DFT results

With r²SCAN, we obtain for Y₂Ni₃MnGe₄ (P-4m2, tetragonal) (-2.4% (001) biaxial strain, out-of-plane dimension fixed) (remark: doubtful) a spin polarization near E_F of 6.38 % and an energy difference ΔE with respect to the unstrained lattice of 17.06 meV per atom.
Calculations on SmS2 (P4/nmm) with HSE06+D3(BJ) (remark: doubtful: differences from other cells or methods may come from unequal k-meshes, smearings or other settings) yield a spin polarization near E_F of 78.20 %.
Calculations on the trirutile WV₂O₆(0 0 1) surface (17.2 Å slab) with r²SCAN (remark: doubtful: the cells may differ in a second way, such as a distortion that only some of them made, so their differences needn't come from the stated change) yield a spin polarization near E_F of 97.79 %.
Calculations on Sr3MnO (Pm-3m) with HSE (remark: doubtful) yield a spin polarization near E_F of 3.57 %.
With r²SCAN, we obtain for CoPtNi₂ (I-4m2, tetragonal) a spin polarization near E_F of -71.31 % and a maximum local spin moment of 2.057 μ_B.